Calculated properties

ordered Mg0.5Cd0.5I2 [#12], sheet, 2 monolayers; PET-OMat-S+D3(BJ) (machine-learned potential); cleavage energy 0.22 J/m²
SnPtS2Se2 [#12], sheet, 1 layer thick; rev-vdW-DF2; cleavage energy 0.36 J/m²
1T'-MoTe2, sheet, 2 monolayers; PBE+D3(BJ); cleavage energy 0.61 J/m²
GaAlO3 [#160], sheet, 3 monolayers; PBE+D3(BJ); cleavage energy 1.07 J/m²
Bi4Sb2Te9 [#12], sheet, 2 monolayers; PET-OMAD-S+D3(BJ) (machine-learned potential); cleavage energy 0.75 J/m²
SnSb2Te4 [#166], sheet, 1 layer thick; rVV10; cleavage energy 0.45 J/m²
SbScSeTe2 [#160], sheet, 1 layer thick; PBE+D3(BJ); cleavage energy 0.60 J/m²
BeSiCTe [#160], sheet, 3 monolayers; PBE+D3(BJ); cleavage energy 0.65 J/m²
Sn3S4Se2 [Cm], sheet, 2 layers; PBE+D3(BJ); cleavage energy 0.35 J/m²
β-GaS, sheet, 3 monolayers; PBE+D3(BJ); cleavage energy 0.31 J/m²
Pb3SnO4 [#6], sheet, 1 layer thick; PBE+D3(BJ); cleavage energy 0.44 J/m²
Sb3GaSe4Te2 [#8], sheet, 1 layer thick; DFT (LDA); cleavage energy 0.28 J/m²
MoSeTe [#186], sheet, 1 layer thick; PBE+D3(BJ); cleavage energy 0.61 J/m²
WSSe [#160], sheet, 5 monolayers; PET-OMAD-S+D3(BJ) (machine-learned potential); cleavage energy 0.96 J/m²
CuGaI4 [#12], sheet, 1 layer thick; PBE+D3(BJ); cleavage energy 0.26 J/m²
VNi3Te8 [C2/m], sheet, 1 layer; rVV10; cleavage energy 0.60 J/m²
rhombohedral MoS2, sheet, 5 monolayers; PET-OMat-S+D3(BJ) (machine-learned potential); cleavage energy 0.50 J/m²
ordered InSe0.5S0.5 [#186], sheet, 1 layer thick; PET-MAD-S 1.6+D3(BJ) (machine-learned potential); cleavage energy 0.31 J/m²
beta-CdH2O2, sheet, 2 monolayers; optB88-vdW; cleavage energy 0.62 J/m²
ordered GaTe0.5Se0.5 [#156], sheet, 1 layer thick; MACE-MPA-0+D3(BJ) (machine-learned potential); cleavage energy 0.36 J/m²
MnS2 [#2], sheet, 2 monolayers; r2SCAN+D3(BJ); cleavage energy 0.41 J/m²
Sb2SeTe2 [#160], sheet, 1 layer thick; PET-OMAD-S+D3(BJ) (machine-learned potential); cleavage energy 0.79 J/m²
TiS2 [#164], sheet, 1 layer thick; optB88-vdW; cleavage energy 0.48 J/m²
WMoTe4 [Cm], sheet, 2 layers; r2SCAN+D3(BJ); cleavage energy 0.44 J/m²
graphite (C) [#194], sheet, 4 monolayers; rev-vdW-DF2; cleavage energy 0.39 J/m²
RuFeCl6 [#146], sheet, 2 monolayers; rev-vdW-DF2 (remark: doubtful); cleavage energy 0.26 J/m²
SbAsP2 [#1], sheet, 3 monolayers; SevenNet-l3i5+D3(BJ) (machine-learned potential); cleavage energy 0.78 J/m²
GeSSe [#156], sheet, 3 monolayers; PBE+D3(BJ); cleavage energy 0.39 J/m²
HfO2 [#164], sheet, 3 monolayers; PET-OMAD-S+D3(BJ) (machine-learned potential); cleavage energy 0.61 J/m²
Sb2Se2Te [#160], sheet, 1 layer thick; SevenNet-0+D3(BJ) (machine-learned potential); cleavage energy 0.41 J/m²
ordered BiSbS1.5Te1.5 [#12], sheet, 2 monolayers; optB88-vdW; cleavage energy 0.34 J/m²
O1-CoO2, sheet, 4 monolayers; rev-vdW-DF2; cleavage energy 0.38 J/m²